Simulation summary

La2Rh3GaGe4 [#115] / r²SCAN / absorptive part of the interband relative permittivity at 3 eV 11 / absorptive part of the interband relative permittivity at 5 eV 8.3
ZnAsF5 [#15] / r2SCAN shifted to the HSE06 gap / refractive index along the b axis at 589 nm 1.54 / n(589 nm) at 33° from the a axis 1.60 / refractive index at 46° from [001] at a wavelength of 589 nm 1.66
SrCa6La [#12] / r²SCAN / unscreened plasma frequency 1.25 eV / vF,rms 1.75 ×10⁵ m/s / ρ0 × λ 59.8 ×10⁻¹⁶ Ω m² / smallest intraband plasma frequency 1.16 eV / plasma frequency along the direction where it is highest 1.32 eV / best-axis ρλ 54.0 ×10⁻¹⁶ Ω m²
EuAuSb [#194] / r2SCAN+D3 / E_form -1.0 eV atom⁻¹